AgCuLa2O2S2 (space group P-4m2), positive charge carriers (holes)
functional: HSE06 + SOC
Seebeck coefficient at 600 K (doping 1e+18 per cm³): 665 μV/K
Seebeck coefficient at 600 K (doping 1e+19 per cm³): 468 μV/K
Seebeck coefficient at 600 K (doping 1e+20 per cm³): 274 μV/K
Seebeck coefficient at 600 K (doping 1e+21 per cm³): 108 μV/K

As2Ge3Se6 (space group R-3m), n-type conduction
functional: r2SCAN + SOC
remark: The undoped crystal's own electrons and holes change the coefficient by 10 μV/K or more up to 10¹⁹ per cm³ at 600 K and up to 10²⁰ at 900 K, and the second set's often at heavier doping and lower temperature too. Those values, of which some even have their sign reversed, hang on the gap, and on giving electrons and holes the same relaxation time. r2SCAN usually makes a gap too narrow. HSE06 gives these bands a gap of 0.54 eV
Seebeck coefficient at 600 K (doping 1e+18 per cm³): -43 μV/K
Seebeck coefficient at 600 K (doping 1e+19 per cm³): -290 μV/K
Seebeck coefficient at 600 K (doping 1e+20 per cm³): -178 μV/K
Seebeck coefficient at 600 K (doping 1e+21 per cm³): -89 μV/K

MgNa2Pb (space group P63/mmc), n-type conduction
functional: HSE06 + SOC
Seebeck coefficient at 600 K (doping 1e+18 per cm³): -6 μV/K
Seebeck coefficient at 600 K (doping 1e+20 per cm³): -40 μV/K
Seebeck coefficient at 600 K (doping 1e+21 per cm³): -65 μV/K

H7K2O9P3 (space group P-1), positive charge carriers (holes)
functional: r2SCAN + SOC
remark: The holes are so heavy that they may hop rather than move in bands, which the calculation assumes
Seebeck coefficient at 600 K (doping 1e+18 per cm³): 815 μV/K
Seebeck coefficient at 600 K (doping 1e+19 per cm³): 617 μV/K
Seebeck coefficient at 600 K (doping 1e+20 per cm³): 418 μV/K
Seebeck coefficient at 600 K (doping 1e+21 per cm³): 218 μV/K

Bi2O2Se3Sr2 (space group C2/m), positive charge carriers (holes)
functional: r2SCAN + SOC
remark: The undoped crystal's own electrons and holes change the coefficient by 10 μV/K or more up to 10¹⁸ per cm³ at 900 K, and the second set's often at heavier doping and lower temperature too. Those values hang on the gap, and on giving electrons and holes the same relaxation time. r2SCAN usually makes a gap too narrow. HSE06 gives these bands a gap of 1.24 eV
Seebeck coefficient at 600 K (doping 1e+18 per cm³): 555 μV/K
Seebeck coefficient at 600 K (doping 1e+19 per cm³): 361 μV/K
Seebeck coefficient at 600 K (doping 1e+20 per cm³): 190 μV/K
Seebeck coefficient at 600 K (doping 1e+21 per cm³): 68 μV/K

ordered Mg0.25Cd0.75O (space group P-43m), n-type conduction
functional: r2SCAN + SOC
remark: The undoped crystal's own electrons and holes change the coefficient by 10 μV/K or more up to 10¹⁸ per cm³ at 900 K, and the second set's often at heavier doping and lower temperature too. Those values hang on the gap, and on giving electrons and holes the same relaxation time. r2SCAN usually makes a gap too narrow. HSE06 gives these bands a gap of 1.83 eV
Seebeck coefficient at 600 K (doping 1e+18 per cm³): -371 μV/K
Seebeck coefficient at 600 K (doping 1e+19 per cm³): -186 μV/K
Seebeck coefficient at 600 K (doping 1e+20 per cm³): -63 μV/K

F6SiSr (space group R-3m), positive charge carriers (holes)
functional: r2SCAN + SOC
Seebeck coefficient at 600 K (doping 1e+18 per cm³): 736 μV/K
Seebeck coefficient at 600 K (doping 1e+19 per cm³): 538 μV/K
Seebeck coefficient at 600 K (doping 1e+20 per cm³): 341 μV/K
Seebeck coefficient at 600 K (doping 1e+21 per cm³): 156 μV/K

InO6Y3 (space group R-3), positive charge carriers (holes)
functional: HSE06 + SOC
Seebeck coefficient at 600 K (doping 1e+18 per cm³): 797 μV/K
Seebeck coefficient at 600 K (doping 1e+19 per cm³): 598 μV/K
Seebeck coefficient at 600 K (doping 1e+20 per cm³): 400 μV/K
Seebeck coefficient at 600 K (doping 1e+21 per cm³): 201 μV/K